Computed values

With LDA, we obtain for RbSnAs (R3m, no. 160) a unit-cell volume (hexagonal axes) of 283.6 Å³, a number of atoms in the cell of 9 and a volume per atom of 31.51 Å³.
Calculations on Cr3Si-type Nb3Pt with GGA-PBEsol yield a cell volume V of 134.8 Å³ and a number of atoms in the cell of 8.
With SCAN+rVV10, we obtain for PbRu2S6 (P-31m, no. 162) a unit cell volume (Z = 1) of 166.6 Å³.
With r²SCAN, we obtain for thortveitite-type calcium pyroarsenate a unit cell volume of 316.8 Å³ and a number of formula units Z of 2.
Calculations on Cd3As2 (cadmium arsenide) (I4_1/acd, no. 142) with RPBE yield a cell volume of 4493 Å³ and a number of formula units Z of 32.
With r²SCAN, we obtain for Cs2CeW3O12 (R-3m, no. 166) a unit cell volume (hexagonal axes) of 895.3 Å³ and a number of atoms in the cell of 54.
Calculations on Cs2NaLaBr2Cl4 (I4/mmm, no. 139) with PET-OMAD-S+D3(BJ) (machine-learned potential) yield a unit-cell volume (20 atoms) of 648.5 Å³.
With HSE06, we obtain for CdZn2HgS4 (I-4, no. 82) a unit cell volume (16 atoms) of 362.3 Å³.
With r2SCAN+U+rVV10, we obtain for Li4Mn3Cl10 (C2/m) a unit-cell volume (34 atoms) of 680.3 Å³ and a volume per atom of 20.01 Å³.
Calculations on RbBrF2 (R-3m, no. 166) with GGA-PBEsol yield a unit cell volume (hexagonal axes, Z = 3) of 323.8 Å³.
Calculations on Cd4SnSe5 (I4/mmm, no. 139) with GGA-PBEsol yield a volume of the unit cell of 461.6 Å³, a number of formula units Z of 2 and a volume per atom of 23.08 Å³.
Calculations on Mg4ReN5 (I4/m, no. 87) with r2SCAN+rVV10 yield a cell volume (Z = 2) of 195.6 Å³ and a volume per atom of 9.780 Å³.